According to DFT (r2SCAN), Sr2ZnF6 (space group P21/c) has a field gradient Vzz (Sr) of -4.31 ×10²¹ V/m², a field gradient's asymmetry (Sr) of 0.39, a quadrupole coupling size (Sr) of 31.8 MHz, a highest NQR line (Sr) of 5.23 MHz, a field gradient Vzz (Zn) of 2.73 ×10²¹ V/m² and a field gradient's asymmetry (Zn) of 0.94.